| Formula | Symmetry | Case | Theory | Result |
|---|---|---|---|---|
| hexagonal Li3P | - | conduction-band electrons | HSE06 with spin–orbit coupling | Seebeck coefficient S at T = 600 K and doping concentration 1e+18 cm⁻³ -489 uV/K; Seebeck coefficient S at T = 600 K and doping concentration 1e+19 cm⁻³ -294 uV/K; Seebeck coefficient S at T = 600 K and doping concentration 1e+20 cm⁻³ -121 uV/K |
| 6H-Ba3SrTa2O9 | - | conduction-band electrons | HSE06 with spin–orbit coupling | Seebeck coefficient S at T = 600 K and doping concentration 1e+18 cm⁻³ -654 uV/K; Seebeck coefficient S at T = 600 K and doping concentration 1e+19 cm⁻³ -457 uV/K; Seebeck coefficient S at T = 600 K and doping concentration 1e+20 cm⁻³ -270 uV/K; Seebeck coefficient S at T = 600 K and doping concentration 1e+21 cm⁻³ -131 uV/K |
| orthorhombic Ba3SnO4 | Pmn2_1 | p-type carriers | r²SCAN with spin–orbit coupling | Seebeck coefficient S at T = 600 K and doping concentration 1e+18 cm⁻³ 638 uV/K; Seebeck coefficient S at T = 600 K and doping concentration 1e+19 cm⁻³ 440 uV/K; Seebeck coefficient S at T = 600 K and doping concentration 1e+20 cm⁻³ 249 uV/K; Seebeck coefficient S at T = 600 K and doping concentration 1e+21 cm⁻³ 100 uV/K |
| β-InSe | - | conduction-band electrons | HSE06 with spin–orbit coupling | Seebeck coefficient S at T = 600 K and doping concentration 1e+18 cm⁻³ -323 uV/K; Seebeck coefficient S at T = 600 K and doping concentration 1e+19 cm⁻³ -146 uV/K |